Calculated properties

Within r2SCAN+D3(BJ)-ATM, Ti2TaN3 in #71 is found to have a unit cell volume of 117.9 Å³ and a number of atoms in the cell of 12.

Sn2Si3 in #160 was studied in BEEF-vdW, where its unit cell volume (hexagonal axes) equals 796.1 Å³ and its number of formula units Z equals 6.

Within r2SCAN+U, BaCaCo4O7 in #33 is found to have a unit cell volume of 708.2 Å³ and a number of atoms in the cell of 52.

YScInGa in #216 was studied in r2SCAN meta-GGA, where its unit cell volume equals 362.4 Å³ and its number of formula units Z equals 4.

Within EAM (force field), Co6Pd2FeNi in #38 is found to have a unit cell volume of 239.8 Å³, a number of formula units Z of 2 and a volume per atom of 11.99 Å³.

Zr4GeTe5 in #12 was studied in r2SCAN+rVV10, where its unit cell volume equals 547.6 Å³ and its number of formula units Z equals 2.

Rb2NaSbF6 in Fm-3m was studied in r2SCAN meta-GGA, where its unit cell volume equals 699.6 Å³ and its number of formula units Z equals 4.

Within PET-OMat-S (machine-learned potential), PbZn3TeSSe2 in #8 is found to have a unit cell volume (16 atoms) of 428.9 Å³ and a volume per atom of 26.81 Å³.

CdPbSSe in #156 was studied in MACE-MPA-0 (machine-learned potential), where its unit cell volume equals 261.4 Å³ and its number of atoms in the cell equals 8.

AuAlPI in #160 was studied in PBE+D3(BJ), where its unit cell volume (hexagonal axes) equals 255.4 Å³, its number of atoms in the cell equals 12 and its volume per atom equals 21.28 Å³.

Tl2BaMnBr6 in #14 was studied in r2SCAN+U+rVV10, where its unit cell volume equals 667.6 Å³ and its number of formula units Z equals 2.

Within SevenNet-l3i5 (machine-learned potential), ZrTaC2 in #164 is found to have a unit cell volume of 146.0 Å³, a number of atoms in the cell of 12 and a volume per atom of 12.17 Å³.

sodium peroxide in #189 was studied in r2SCAN meta-GGA, where its unit cell volume (Z = 3) equals 147.1 Å³ and its volume per atom equals 12.26 Å³.

Within r2SCAN meta-GGA, Cu2ZrTe3 in #12 is found to have a unit cell volume (Z = 4) of 610.8 Å³.

vanadium(III) chloride in #167 was studied in r2SCAN+U+rVV10, where its unit cell volume (hexagonal axes) equals 502.6 Å³ and its number of atoms in the cell equals 24.

Within SevenNet-l3i5 (machine-learned potential), BaVO2H in #123 is found to have a unit cell volume of 66.42 Å³ and a number of atoms in the cell of 5.

Within r2SCAN meta-GGA, Sr9Cu2Zn4O14 in C2/m is found to have a unit cell volume (Z = 2) of 892.6 Å³.

Within MACE-MPA-0 (machine-learned potential), MnHfO3 in #148 is found to have a unit cell volume (hexagonal axes, Z = 6) of 384.1 Å³ and a volume per atom of 12.80 Å³.

Hf2CoIn in #12 was studied in r2SCAN+rVV10, where its unit cell volume (Z = 4) equals 304.3 Å³ and its volume per atom equals 19.02 Å³.

Within PBEsol+U, Ag2POF5 in Imm2 (remark: doubtful: it relaxed to a cell whose proportions differ from the given one's by over 8%) is found to have a unit cell volume (18 atoms) of 275.5 Å³ and a volume per atom of 15.30 Å³.

Within r2SCAN meta-GGA, Pu5AgHg2 in #140 is found to have a unit cell volume (32 atoms) of 887.4 Å³.

K2V2O5 in P4/mmm was studied in r2SCAN+U, where its unit cell volume equals 116.8 Å³ and its number of formula units Z equals 1.

TaTiNi2 in P4/mmm was studied in PET-OMat-S (machine-learned potential), where its unit cell volume equals 56.30 Å³ and its number of atoms in the cell equals 4.

ilmenite sodium bismuthate was studied in r2SCAN meta-GGA, where its unit cell volume (hexagonal axes, Z = 6) equals 429.9 Å³.

MgCd2ZnS3Te in #6 was studied in DFT (PBEsol), where its unit cell volume equals 198.7 Å³, its number of formula units Z equals 1 and its volume per atom equals 24.83 Å³.

Within RPBE, silver indium telluride in #122 is found to have a unit cell volume (Z = 4) of 587.2 Å³.

Within r2SCAN+rVV10, Rb3CuHg2Cl8 in #164 is found to have a unit cell volume (Z = 1) of 407.1 Å³.

Within optB88-vdW, halite (sodium chloride) is found to have a unit cell volume (8 atoms) of 174.7 Å³.

Within r2SCAN+rVV10, Si7PH7 in #1 is found to have a unit cell volume (Z = 1) of 227.1 Å³.

Within DFT (PBEsol), PrNi5 in P6/mmm is found to have a unit cell volume (6 atoms) of 78.89 Å³.

Within r2SCAN meta-GGA, CsHfO(AsO4) in #33 is found to have a unit cell volume of 1096 Å³ and a number of atoms in the cell of 64.

Mo3Cd in Pm-3n was studied in HSE06 hybrid DFT, where its unit cell volume (8 atoms) equals 128.3 Å³ and its volume per atom equals 16.04 Å³.